First-principles data

Compound	Space group	Theory	Remark	RbGaGeBr6–RbGaGeCl6 mixing energy (P312 endmembers as reference) [meV/atom]
RbGaGeBr5Cl	P1	TPSSh	doubtful: it includes the strain energy of another functional's geometry	0.297